Computed values

## YSc3Ni4 (R-3m), (10-10) surface, 3.8 Å film
r²SCAN+rVV10 results
density of states within about 0.2 eV of the Fermi energy: 0.763 states/eV per atom

## HfPt₂Te₆ (R3̄, rhombohedral)
vdW-DF3-opt2 results
remark: doubtful: it relaxed to a cell whose proportions differ from the given one's by over 8%
density of states within about 0.2 eV of the Fermi energy: 0.395 states/eV per atom

## In₆CN₂ (C2/m, monoclinic)
optB88-vdW results
density of states within about 0.2 eV of the Fermi energy: 0.238 states/eV per atom

## V5Ga (Cmmm)
HSE06 hybrid DFT results
density of states within about 0.2 eV of the Fermi energy: 0.561 states/eV per atom

## BaYBi (I4/mmm, tetragonal)
WC results
density of states within about 0.2 eV of the Fermi energy: 1.351 states/eV per atom

## VNi7 (Fm-3m)
HISS results
density of states within about 0.2 eV of the Fermi energy: 0.168 states/eV per atom
near-EF spin polarization: 53.03 %
maximum spin magnetic moment on a single atom: 2.373 Bohr magnetons

## V₂SiAs₂S₂ (P6̄m2, hexagonal)
r2SCAN meta-GGA results
density of states within about 0.2 eV of the Fermi energy: 0.571 states/eV per atom

## GeSi₆C₃ (R3m, rhombohedral)
HSE06 hybrid DFT results
density of states within about 0.2 eV of the Fermi energy: 0.143 states/eV per atom

## SrIn₅ (F4̄3m, cubic)
rMS-RPBEl results
remark: doubtful
density of states within about 0.2 eV of the Fermi energy: 0.481 states/eV per atom

## CuSn₂ (Fm3̄m, cubic)
HSE06 hybrid DFT results
remark: doubtful
density of states within about 0.2 eV of the Fermi energy: 0.458 states/eV per atom
⟨vF⟩: 11.77 10⁵ m/s

## SrCu₂GeP (I4mm, tetragonal)
DFT-LDA results
density of states within about 0.2 eV of the Fermi energy: 0.241 states/eV per atom

## Fe₄Al₃ (1 0 1) surface (I4/mmm, tetragonal), 8.7 Å thin film
DFT (PBEsol) results
density of states within about 0.2 eV of the Fermi energy: 0.734 states/eV per atom
near-EF spin polarization: -21.22 %
maximum spin magnetic moment on a single atom: 2.582 Bohr magnetons